{"compound": "GaInO3", "space_group": "R-3", "system": "n-type conduction", "method": "HSE06 + SOC", "absolute Seebeck coefficient S(T = 300 K) at doping level N = 1e+18 cm⁻³ [μV K⁻¹]": -305, "absolute Seebeck coefficient S(T = 300 K) at doping level N = 1e+19 cm⁻³ [μV K⁻¹]": -129, "absolute Seebeck coefficient S(T = 300 K) at doping level N = 1e+20 cm⁻³ [μV K⁻¹]": -33}
{"compound": "RbLuS2", "space_group": "P63/mmc", "method": "HSE06", "theoretical E_g (direct) [eV]": 4.225}
{"compound": "NpZnCsSe3", "space_group": "Cmcm", "method": "r2SCAN+rVV10", "magnetization M [μB per atom]": 0.67}
{"compound": "CuBaSeF", "space_group": "P4/nmm", "system": "Ba_Cu", "method": "r2SCAN with HSE06 band edges", "remark": "further charges may be stable", "transition level (-1/+1) above E_v [eV]": 2.16, "transition level (-1/+1) below E_c [eV]": 0.38}
{"compound": "Ag2Gd", "space_group": "I4/mmm", "method": "r2SCAN", "mean Bader effective charge Q_B of Gd [e]": 1.51, "mean Bader effective charge Q_B of Ag [e]": -0.75}
{"compound": "Pt3MnCa2", "space_group": "R-3m", "system": "(0001) surface plane, terminated by a half layer of Mn, with Ca beneath", "method": "r2SCAN", "direction-averaged surface stress (tensile positive) [N/m]": 2.1}
{"compound": "ScMg2Rh", "space_group": "P4mm", "method": "r2SCAN", "hyperbolic bandwidth [eV]": 0.00, "average imaginary part of the interband relative permittivity (800–2500 nm)": 42}
{"compound": "a-Al–Hf–O (25 at.% Al, 12.5 at.% Hf and 62.5 at.% O)", "system": "In_Al, average over sites", "method": "HSE06", "remark": "this method missed its lab check; a learned potential made the glass; only 2 of 6 sites gave a value", "vertical CTL (+1 → 0) vs. VBM [eV]": 2.47, "vertical transition level (+1 → 0), depth below the conduction band minimum [eV]": 3.28, "vertical CTL (0 → +1) vs. VBM [eV]": -0.31, "vertical transition level (0 → +1), depth below the conduction band minimum [eV]": 6.05}